DFT results

We ran AMSET (on r2SCAN's bands) on NaZn₂InTe₄ (space group Pmn2₁) (wavelength: 470, thickness: 400, diameter: 20, bias: 0.8, gap: HSE06, bands: semilocal) and found that its electron drift mobility in the photodiode is 261.3 cm2/V·s and its photodiode hole mobility μh is 23.9 cm2/V·s.